DFT results

Within HSE, a N interstitial in ScGa7N8 (space group Cm, monoclinic) is found to have a transition level above valence band (+2/+1) of 1.17 eV, a transition level below conduction band (+2/+1) of 2.21 eV, a transition level above valence band (+1/0) of 1.63 eV, a transition level below conduction band (+1/0) of 1.75 eV, a transition level above valence band (0/-1) of 2.65 eV and a transition level below conduction band (0/-1) of 0.73 eV. BaLaV2O6 (space group P4/mmm, tetragonal) (j: 0.32, double counting: following, bands: r2scan, kelvin: 600) was studied in r²SCAN+DMFT at 600 K with J = 0.32 eV, where its magnetic ions' share of the states at the poorer edge of the gap by DMFT, taken as 0 if there is no gap or a wide band sets it equals 0.00 %. cesium tin fluoride (space group Pnma, orthorhombic) was studied in r²SCAN, where its distance to the next valence band equals 0.00 eV. a LiCl(100)/KMgF3(100) stack was studied in r²SCAN+rVV10 with HSE06 band edges, where its valence offset (film less substrate) equals 2.03 eV and its conduction offset (film less substrate) equals 0.13 eV.